Simulation summary

Task: estimate the DFT-r2SCAN result for Zr$_{6}$RuGa$_{2}$ (P$\bar{6}$2m, #189).
Answer: second-order elastic constant C$_{11}$ 183 GPa, second-order elastic constant C$_{12}$ 80.5 GPa, second-order elastic constant C$_{13}$ 83.5 GPa, second-order elastic constant C$_{33}$ 169 GPa and second-order elastic constant C$_{44}$ 58.0 GPa

Task: estimate the DFT-r2SCAN result for FeCo4Ga5 (P4/mmm).
Answer: second-order elastic constant C$_{11}$ 277 GPa, second-order elastic constant C$_{12}$ 108 GPa, second-order elastic constant C$_{13}$ 123 GPa, second-order elastic constant C$_{33}$ 209 GPa, second-order elastic constant C$_{44}$ 99.4 GPa and second-order elastic constant C$_{66}$ 113 GPa